First-principles data

Task: estimate the r2SCAN+U result for GeVO₄ in I4₁md, tetragonal.
Answer: cell volume V (Z = 4) 229.4 Å³ and volume per atom 9.560 Å³

Task: estimate the PET-OMat-S (machine-learned potential) result for B₃AlP₃As in Pmm2, orthorhombic.
Answer: unit cell volume 114.0 Å³ and number of formula units Z 1

Task: estimate the LDA result for ordered Hf₀.₅Zr₀.₅Al₂ in F4̄3m, cubic.
Answer: conventional cell volume (24 atoms) 400.4 Å³

Q: What does MACE-MPA-0 (machine-learned potential) give for ScSi2TaO8 in I-4?
A: The volume of the unit cell (Z = 2) is 233.7 Å³.

Task: estimate the r2SCAN result for ordered Ge₀.₅Si₀.₅O₂ in C222₁, orthorhombic.
Answer: volume of the conventional unit cell (24 atoms) 344.0 Å³

Q: What does r2SCANh give for SrYb₂O₃ (strontium ytterbium oxide) in P3̄m1, trigonal?
A: The unit cell volume is 89.40 Å³, the number of formula units Z is 1 and the volume per atom is 14.90 Å³.

Task: estimate the rev-vdW-DF2 result for SrZnOSe in P6₃mc, hexagonal.
Answer: unit cell volume (Z = 2) 165.7 Å³

Task: estimate the PBEsol result for BaLaNO in Cm, monoclinic (remark: doubtful: it relaxed to a cell whose proportions differ from the given one's by over 8%).
Answer: volume of the conventional unit cell 155.0 Å³, number of atoms in the cell 8 and volume per atom 19.38 Å³